DFT results

With r²SCAN+rVV10, we obtain for triclinic C7H9N2NaO6 (P-1) a shear modulus of 10.6 GPa, a Young's modulus of 27.8 GPa, a Poisson ratio of 0.31, a density of 1.75 g/cm³, a hydrostatic bulk modulus of 22.3 GPa and a universal anisotropy index of 1.8. Calculations on rhombohedral SrCuAu4Zn2 (R-3m) with r²SCAN yield a shear modulus of 23.2 GPa, a Young's modulus of 63.7 GPa, a Poisson ratio of 0.37, a density of 11.6 g/cm³, a hydrostatic bulk modulus of 79.6 GPa and a universal anisotropy index of 2.6. With r²SCAN, we obtain for LaAl4 (I4/mmm) a shear modulus of 29.1 GPa, a Young's modulus of 77.0 GPa, a Poisson ratio of 0.32, a density of 3.86 g/cm³, a hydrostatic bulk modulus of 72.4 GPa and a universal anisotropy index of 0.48. When it is measured, the density is 4.08 g/cm³ (tetragonal, X-ray density). Calculations on C2H7O2N3 (P-1) with r²SCAN+rVV10 yield a shear modulus of 11.8 GPa, a Young's modulus of 30.7 GPa, a Poisson ratio of 0.30, a density of 1.65 g/cm³, a hydrostatic bulk modulus of 23.8 GPa and a universal anisotropy index of 2.1. With r²SCAN+rVV10, we obtain for monoclinic AgSnSbSe3 (P21/m) a shear modulus of 15.2 GPa, a Young's modulus of 38.9 GPa, a Poisson ratio of 0.28, a density of 6.26 g/cm³, a hydrostatic bulk modulus of 22.1 GPa and a universal anisotropy index of 3.3. Calculations on Ti3SnC2 MAX phase (P63/mmc) with r²SCAN yield a shear modulus of 123 GPa, a Young's modulus of 297 GPa, a Poisson ratio of 0.21, a density of 5.97 g/cm³, a hydrostatic bulk modulus of 170 GPa and a universal anisotropy index of 0.02. In the lab, it shows a Young's modulus of 245 GPa (312 MAX phase, polycrystal, 298 K, nanoindentation) and a density of 5.95 g/cm³ (theoretical density from lattice parameters). Calculations on hexagonal GdMgGa (P-62m) with r²SCAN yield a shear modulus of 48.8 GPa, a Young's modulus of 116 GPa, a Poisson ratio of 0.19, a density of 6.06 g/cm³, a hydrostatic bulk modulus of 61.9 GPa and a universal anisotropy index of 0.33. With r²SCAN, we obtain for tetragonal Y3AsP2 (I4/mmm) a shear modulus of 61.8 GPa, a Young's modulus of 150 GPa, a Poisson ratio of 0.21, a density of 4.75 g/cm³, a hydrostatic bulk modulus of 86.9 GPa and a universal anisotropy index of 0.37.